Computed values

According to DD-RSH-CAM, a magnesium-on-gallium substitution (MgGa) in chalcopyrite Ga$_{0.5}$Al$_{0.5}$N (remark: further charges may be stable) has an acceptor ionization energy (-1/0) of 1.06 eV and a transition level ε(-1/0) measured down from the CBM of 3.81 eV. At the r2SCAN+SOC level, C$_{18}$H$_{34}$MnN$_4$O$_{14}$ [P-1] shows a spin magnetization of 0.09 T. At the r²SCAN level, AsGaPd$_6$ [P4/mmm] shows a plasma frequency of 2.19 eV, a Fermi-surface rms average of v$_F$ of 2.68 ×10⁵ m/s, a bulk resistivity × electron mean free path of 32.9 ×10⁻¹⁶ Ω m², a minimum plasma frequency of 1.98 eV, a max. plasma freq. of 2.29 eV and a ρ$_{0λ}$ along the best axis of 30.4 ×10⁻¹⁶ Ω m². At the r²SCAN level, Br$_2$HgO$_2$Sr$_2$ [C2/m] shows a single-crystal elastic constant C46 of 1.2 GPa. At the r2SCAN with HSE06's shift level, a-Al$_{0.69}$Hf$_{0.31}$O$_x$N$_y$ (N/(N+O) = 0.06) (remark: a learned potential made the glass) shows a calculated optical gap E$_{opt}$ from Tauc extrapolation of 5.209 eV and an index of refraction at 633 nm of 1.856. At the r²SCAN level, BiGeTe3 [R-3] shows a magnetic moment per atom of 0.00 μ_B/atom. According to r2SCAN+rVV10, a SSn(010) slab [P2$_1$2$_1$2$_1$] (top layer half a plane of Sn, then Sn, from the bulk band edges) has a surface ionization energy of 5.12 eV. Experimentally, SSn (Pnma) has a surface ionisation energy of 4.71 eV (single crystal, 300 K, XPS). At the r²SCAN level, BaSrPt2O6 [Amm2] (on the lattice of BaCaPt2O6) shows a lowest zone-center optical phonon frequency (negative if imaginary) of 92.33 cm-1. At the HISS level, Ag$_3$AlO$_6$Sc$_2$ [C2/m] (remark: doubtful: it includes the strain energy of another functional's geometry) shows a ΔH$_{mix}$ relative to AgAlO$_2$ (R-3m) and AgScO$_2$ (R-3m) of 28.02 meV/atom. At the r2SCAN+SOC level, Ir$_2$MnNi [P4/mmm] shows a Mn orbital magnetic moment (spin quantization axis along c) of 0.055 μ_B, a Ni orbital magnetic moment (spin quantization axis along c) of 0.010 μ_B, an orbital moment μ$_L$ of Mn for spins parallel to the a axis of 0.089 μ_B and an orbital moment μ$_L$ of Ni for spins parallel to the a axis of 0.024 μ_B. According to r2SCAN+rVV10, Cmc21 BaZnF4(010) on Im-3 IrP3(110) has a work of separation per unit area of 0.741 J m-2, a closest atomic contact across the interface of 2.21 Å and an interface dipole Δ of -1.00 eV. According to r2SCANh, of the electrons alone, at long wavelengths, Lu$_3$NaO$_{12}$Rb$_4$Ta$_2$ [C2] has a Δn of 0.152 and a refractive index n of 1.775.